Calculated properties

According to EAM (force field), NiAgCuAl (F-43m, cubic) has a cell volume (16 atoms) of 229.2 Å³ and a volume per atom of 14.32 Å³. At the r²SCAN level, Fe3Co2NiGe3 (Amm2, orthorhombic) shows a unit cell volume of 223.9 Å³ and a number of formula units Z of 2. According to SevenNet-l3i5 (machine-learned potential), Cd5SeTe4 (I-4m2) has a unit-cell volume of 700.4 Å³ and a number of atoms in the cell of 20. According to HSEsol, dihafnium nitride (Hf2N) (P-3m1, trigonal) has a volume of the unit cell (3 atoms) of 45.71 Å³. According to r²SCAN, Al2BC (P3m1, trigonal) has a volume of the unit cell (Z = 1) of 45.72 Å³ and a volume per atom of 11.43 Å³. At the HSE06+D3(BJ) level, PoCl (C2/m, monoclinic) shows a unit cell volume of 466.3 Å³, a number of atoms in the cell of 16 and a volume per atom of 29.14 Å³. At the r²SCAN level, Mo24Se31 (P-1, triclinic) shows a cell volume (Z = 1) of 1207 Å³. At the PET-MAD-S 1.6 (machine-learned potential) level, C15 LaPt2 (Fd-3m, cubic) shows a cell volume (Z = 8) of 480.7 Å³.